Computed values

Zn3NiO4 (Cmmm) by MACE-MPA-0 (machine-learned potential) (remark: not the ground state) → unit-cell volume 160.3 Å³, number of atoms in the cell 16
FeCoPd2AsP (I212121) by HSE06 → unit-cell volume (24 atoms) 309.9 Å³
double perovskite Ba2CoWO6 by BLYP → unit-cell volume (40 atoms) 565.2 Å³, volume per atom 14.13 Å³
MoGeSi (I4mm) by PBE → unit-cell volume (Z = 2) 86.83 Å³
ordered Cs0.25Rb0.75HPo (Imm2) by HISS → unit-cell volume (24 atoms) 855.1 Å³, volume per atom 35.63 Å³
W2Se7 (P3) by HSE06+D3 → unit-cell volume 388.8 Å³, number of formula units Z 2
AgAlO2 (P4/mmm) by PBE+D3(BJ) → unit-cell volume (4 atoms) 48.82 Å³
Cd8Zn23PdTe32 (P-42m) by r²SCAN+rVV10 → unit-cell volume (64 atoms) 1896 Å³
Eu2Rh2Al8SiGe3 (I4mm) by MACE-MPA-0 (machine-learned potential) → unit-cell volume 596.6 Å³, number of atoms in the cell 32
ordered Si0.5Ge0.5 (I-4m2) by PET-OMAD-S (machine-learned potential) → unit-cell volume (4 atoms) 66.51 Å³, volume per atom 16.63 Å³
ordered Ge0.75Si0.25C (P-6m2) by r²SCAN+rVV10 → unit-cell volume 120.8 Å³, number of atoms in the cell 8, volume per atom 15.11 Å³
cubic SrTiO3 (Pm-3m) by PBE+SOC → unit-cell volume (5 atoms) 61.34 Å³